Formula  Space group  Theory  Result
monoclinic LiBaBO₃  #14  DFT (r2SCAN)  unit cell volume 302.4 Å³; number of formula units Z 4; volume per atom 12.60 Å³
CsCl-type HgTe  -  PW91  unit cell volume 55.13 Å³; number of formula units Z 1
γ-TiAl  P4/mmm  EAM (force field)  unit cell volume 34.78 Å³; number of atoms in the cell 2; volume per atom 17.39 Å³
monoclinic Pb₂YSbO₆  #5  DFT (r2SCAN)  unit cell volume 871.2 Å³; number of formula units Z 6